Simulation summary

La3GaO6 (Cmc21), Mg on La's site, site 8b at 0.19 0.39 0.04, in the growth that favours it most by r2SCAN with HSE06 band edges (remark: further charges may be stable) -> formation energy with Fermi level at valence band top (charge +1) 0.82 eV, formation energy with Fermi level at valence band top (charge 0) 2.44 eV, formation energy with Fermi level at valence band top (charge -1) 3.66 eV
rhombohedral Y6MoO12 (R-3, rhombohedral), Mo_i defect, in the growth limit that most favours this defect by r2SCAN with HSE06 band edges (remark: further charges may be stable) -> formation energy with Fermi level at valence band top (charge +6) -11.77 eV, formation energy with Fermi level at valence band top (charge +5) -10.00 eV, formation energy with Fermi level at valence band top (charge +4) -7.69 eV, formation energy with Fermi level at valence band top (charge +3) -5.19 eV, formation energy with Fermi level at valence band top (charge +2) -1.90 eV
BaSiO3 (R-3m), interstitial Si, in the growth that favours it most by r2SCAN with HSE06 band edges (remark: further charges may be stable) -> formation energy with Fermi level at valence band top (charge +4) -5.36 eV, formation energy with Fermi level at valence band top (charge 0) 6.05 eV
SrCu2GeSe4 (Ama2), Ge vacancy, in the growth that favours it most by r2SCAN with HSE06 band edges (remark: further charges may be stable) -> formation energy with Fermi level at valence band top (charge +2) 2.06 eV, formation energy with Fermi level at valence band top (charge +1) 2.72 eV, formation energy with Fermi level at valence band top (charge 0) 3.54 eV, formation energy with Fermi level at valence band top (charge -2) 4.62 eV, formation energy with Fermi level at valence band top (charge -3) 6.10 eV, formation energy with Fermi level at valence band top (charge -4) 7.95 eV
alpha-Mg3Bi2 (P-3m1, trigonal), H_i defect, in the growth limit that most favours this defect by r2SCAN+rVV10 with HSE06 band edges -> formation energy with Fermi level at valence band top (charge +1) 1.63 eV, formation energy with Fermi level at valence band top (charge 0) 1.63 eV, formation energy with Fermi level at valence band top (charge -1) 1.63 eV
half-Heusler ScAuSn (F-43m), Sc on Au's site, in the growth that favours it most by r2SCAN with HSE06 band edges (remark: further charges may be stable) -> formation energy with Fermi level at valence band top (charge +2) 4.08 eV, formation energy with Fermi level at valence band top (charge +1) 3.68 eV, formation energy with Fermi level at valence band top (charge 0) 3.62 eV, formation energy with Fermi level at valence band top (charge -2) 4.40 eV
rhombohedral Sr2CuO2Br (R-3m, rhombohedral), Mg_Cu defect, in the growth limit that most favours this defect by r2SCAN with HSE06 band edges -> formation energy with Fermi level at valence band top (charge +1) 0.58 eV, formation energy with Fermi level at valence band top (charge -1) 7.07 eV
monoclinic SiSeS (P21/c, monoclinic), F_Se defect, in the growth limit that most favours this defect by r2SCAN+rVV10 with HSE06 band edges -> formation energy with Fermi level at valence band top (charge +1) 0.16 eV, formation energy with Fermi level at valence band top (charge 0) 1.74 eV, formation energy with Fermi level at valence band top (charge -1) 3.96 eV
orthorhombic Cd2ZnSe2S (Cmc21, orthorhombic), Fe_Zn defect, in the growth limit that most favours this defect by r2SCAN+rVV10 with HSE06 band edges -> formation energy with Fermi level at valence band top (charge +1) -0.69 eV, formation energy with Fermi level at valence band top (charge 0) 0.24 eV, formation energy with Fermi level at valence band top (charge -1) 2.78 eV
quartz-type BAsO4 (P3121, trigonal), V_O defect, 6c site (0.13, 0.72, 0.29), most favorable growth conditions for this defect by r2SCAN with HSE06 band edges (remark: further charges may be stable) -> formation energy with Fermi level at valence band top (charge +2) -3.24 eV, formation energy with Fermi level at valence band top (charge +1) -0.77 eV, formation energy with Fermi level at valence band top (charge 0) 1.41 eV
chalcopyrite CuGaTe2, V_Te defect, in the growth limit that most favours this defect by r2SCAN+rVV10 with HSE06 band edges (remark: further charges may be stable) -> formation energy with Fermi level at valence band top (charge +2) 2.47 eV, formation energy with Fermi level at valence band top (charge -2) 3.78 eV
orthorhombic Li(NH3)BH4 (Pnma, orthorhombic), S_N defect, chemical potentials set by the host's decomposition products by r2SCAN+rVV10 with HSE06 band edges -> formation energy with Fermi level at valence band top (charge +1) -0.18 eV, formation energy with Fermi level at valence band top (charge 0) 4.25 eV, formation energy with Fermi level at valence band top (charge -1) 7.43 eV
triclinic Sr3Ge2B6O16 (P-1, triclinic), V_O defect, Wyckoff position 2i (0.33, 0.93, 0.2), at the chemical potential limit that most favours the defect by r2SCAN with HSE06 band edges (remark: further charges may be stable) -> formation energy with Fermi level at valence band top (charge +2) -4.17 eV, formation energy with Fermi level at valence band top (charge +1) -0.28 eV, formation energy with Fermi level at valence band top (charge 0) 3.46 eV
monoclinic AgSnO(PO4) (C2/c, monoclinic), Al_Sn defect, chemical potentials set by the host's decomposition products by r2SCAN with HSE06 band edges (remark: further charges may be stable) -> formation energy with Fermi level at valence band top (charge -1) 2.12 eV
trigonal AgMgGaF6 (P-31c, trigonal), V_F defect, in the growth limit that most favours this defect by r2SCAN with HSE06 band edges -> formation energy with Fermi level at valence band top (charge +1) 0.11 eV, formation energy with Fermi level at valence band top (charge 0) 3.09 eV, formation energy with Fermi level at valence band top (charge -1) 5.79 eV
tetragonal Sn2O(SO4) (P-421c, tetragonal), La_Sn defect, 8e (0.01, 0.16, 0.13), under optimal growth conditions for forming this defect by r2SCAN with HSE06 band edges (remark: further charges may be stable) -> formation energy with Fermi level at valence band top (charge +1) -0.49 eV
β-Ga2O3, Ce_Ga defect, Wyckoff position 4i (0.34, 0, 0.19), at the chemical potential limit that most favours the defect by r2SCAN with HSE06 band edges (remark: further charges may be stable) -> formation energy with Fermi level at valence band top (charge +1) -1.32 eV
orthorhombic BaSi6ON8 (Imm2, orthorhombic), F_O defect, in the growth limit that most favours this defect by r2SCAN with HSE06 band edges (remark: further charges may be stable) -> formation energy with Fermi level at valence band top (charge 0) 3.23 eV, formation energy with Fermi level at valence band top (charge -1) 6.40 eV
BaAgSeF (P4/nmm, No. 129), neodymium at the silver position, growth conditions most conducive to defect formation by r2SCAN with HSE06 band edges -> formation energy with Fermi level at valence band top (charge 0) 4.35 eV
YAG (Y3Al5O12), Cu_Y defect, in the growth limit that most favours this defect by r2SCAN with HSE06 band edges -> formation energy with Fermi level at valence band top (charge 0) 2.90 eV, formation energy with Fermi level at valence band top (charge -1) 4.58 eV, formation energy with Fermi level at valence band top (charge -2) 8.65 eV
tetragonal Mg3ZnO4 (P4/mmm, tetragonal), Li_Zn defect, in the growth limit that most favours this defect by r2SCAN with HSE06 band edges (remark: further charges may be stable) -> formation energy with Fermi level at valence band top (charge -1) 1.32 eV
orthorhombic PbB4O7 (Pmn21, orthorhombic), Ge_B defect, 4b lattice site, (x, y, z) = (0.12, 0.67, 0.49), growth limit where this defect forms most easily by r2SCAN with HSE06 band edges (remark: further charges may be stable) -> formation energy with Fermi level at valence band top (charge 0) 3.84 eV, formation energy with Fermi level at valence band top (charge -1) 7.31 eV, formation energy with Fermi level at valence band top (charge -2) 12.94 eV, formation energy with Fermi level at valence band top (charge -3) 18.46 eV
T-YTaO4 (I41/a), N on O's site, in the growth that favours it most by r2SCAN with HSE06 band edges (remark: further charges may be stable) -> formation energy with Fermi level at valence band top (charge +3) -2.46 eV, formation energy with Fermi level at valence band top (charge +2) -1.34 eV, formation energy with Fermi level at valence band top (charge 0) 2.44 eV, formation energy with Fermi level at valence band top (charge -1) 4.36 eV
tetragonal Mg2Cd3TeS4 (I-4m2, tetragonal), Fe_Mg defect, in the growth limit that most favours this defect by r2SCAN+rVV10 with HSE06 band edges -> formation energy with Fermi level at valence band top (charge +1) -0.03 eV, formation energy with Fermi level at valence band top (charge 0) 0.26 eV, formation energy with Fermi level at valence band top (charge -1) 2.30 eV